## AlLa$_{3}$O (Cmcm, #63), Zr atom occupying a La lattice site (Zr$_{La}$) (15-fold site), 1 out of 18
DFT-HSE06 results
D(E) averaged from about 0.4 eV below to about 0.4 eV above E$_{F}$: 0.622 states/eV per atom

## AgCr4NiTe8 (F-43m)
DFT-r2SCAN results
remark: doubtful
D(E) averaged from about 0.4 eV below to about 0.4 eV above E$_{F}$: 0.409 states/eV per atom
electron spin polarization in an energy window around E$_{F}$: 36.31 %
maximum local spin moment: 3.231 Bohr magnetons

## Al$_{2}$NiY (Cmcm, #63)
vdW-DF3-opt2 results
D(E) averaged from about 0.4 eV below to about 0.4 eV above E$_{F}$: 0.473 states/eV per atom

## 4Hb-tantalum disulfide, I atom occupying a S lattice site (I$_{S}$) (site 1 of 2), 1 out of 24
r²SCAN+D3(BJ) results
D(E) averaged from about 0.4 eV below to about 0.4 eV above E$_{F}$: 0.529 states/eV per atom

## MgY4Ga3 (P4/mmm), Cd substituting for Mg, 1 in 4
DFT-HSE06 results
D(E) averaged from about 0.4 eV below to about 0.4 eV above E$_{F}$: 0.418 states/eV per atom

## Cs₂ZnCl₃F₂ (No. 38)
DFT-PBEsol results
D(E) averaged from about 0.4 eV below to about 0.4 eV above E$_{F}$: 1.039 states/eV per atom
maximum phonon frequency at Γ (simulation cell): 395.9 1/cm

## WNbC$_{2}$ (Pmc2$_{1}$, #26), periodic 2/2 multilayer
DFT-PBEsol results
D(E) averaged from about 0.4 eV below to about 0.4 eV above E$_{F}$: 0.551 states/eV per atom

## ordered CaHf$_{0.5}$Zr$_{0.5}$Sb$_{2}$ (P2/m, #10)
LAK results
D(E) averaged from about 0.4 eV below to about 0.4 eV above E$_{F}$: 0.209 states/eV per atom

## Ni$_{3}$Mg$_{2}$B (R-3m, #166)
DFT-HSE06 results
D(E) averaged from about 0.4 eV below to about 0.4 eV above E$_{F}$: 0.299 states/eV per atom

## Ti$_{11}$Sb$_{5}$ (C2, #5), Bi atom occupying a Sb lattice site (Bi$_{Sb}$) (site 1 of 2), 1 out of 10
rev-vdW-DF2 results
D(E) averaged from about 0.4 eV below to about 0.4 eV above E$_{F}$: 1.075 states/eV per atom

## CrPd9Au2 (P4/mmm), neutral He interstitial, 24-atom cell
DFT-PBEsol results
remark: not the ground state
D(E) averaged from about 0.4 eV below to about 0.4 eV above E$_{F}$: 1.148 states/eV per atom
electron spin polarization in an energy window around E$_{F}$: 20.26 %
M$_{tot}$ per cell: 5.332 Bohr magnetons
maximum local spin moment: 2.529 Bohr magnetons

## Co$_{2}$Fe$_{3}$Zr (Imm2, #44)
DFT (LDA) results
D(E) averaged from about 0.4 eV below to about 0.4 eV above E$_{F}$: 1.248 states/eV per atom
electron spin polarization in an energy window around E$_{F}$: -26.67 %
maximum local spin moment: 2.569 Bohr magnetons